Computed values

Holes in monoclinic bismuth copper oxide BiCuO₂ (P2₁/m, monoclinic) was studied in r²SCAN + spin-orbit coupling (remark: The undoped crystal's own electrons and holes change the coefficient by 10 μV/K or more up to 10¹⁹ per cm³ at 900 K, and the second set's often at heavier doping and lower temperature too. Those values, of which some even have their sign reversed, hang on the gap, and on giving electrons and holes the same relaxation time. r2SCAN usually makes a gap too narrow. HSE06 gives these bands a gap of 1.75 eV), where its maximum power factor per unit relaxation time (PF/τ) at 300 K equals 18 ×10¹⁰ W/(m K² s), its maximum power factor per unit relaxation time (PF/τ) at 600 K equals 38 ×10¹⁰ W/(m K² s) and its maximum power factor per unit relaxation time (PF/τ) at 900 K equals 45 ×10¹⁰ W/(m K² s).